## RhAg2Au8 [C2/m, no. 12]
DFT-r2SCAN results
4d orbital population per Rh atom (occupied states): 8.6
barycentre of the filled part of the Rh 4d band referenced to the Fermi energy: -1.42 eV
4d orbital population per Ag atom (occupied states): 9.8
barycentre of the filled part of the Ag 4d band referenced to the Fermi energy: -4.54 eV
5d orbital population per Au atom (occupied states): 9.8
barycentre of the filled part of the Au 5d band referenced to the Fermi energy: -4.27 eV

## magnesium orthoarsenate [P2_1/c, no. 14]
DFT-r2SCAN results
remark: without LO-TO splitting
highest Γ-point phonon frequency: 933 cm-1